First-principles data

Within HSE06+D3, ZrMoWO8 (P3m1) (remark: doubtful: two programs disagree under rVV10) is found to have a cell parameter along the c axis of 6.133 Å.

Co2 Lu3 Zn1 (P4/mmm) (keeping the Y$_{3}$Co$_{2}$Zn lattice) was studied in DFT-PBEsol, where its K$_{0}$ equals 65 GPa.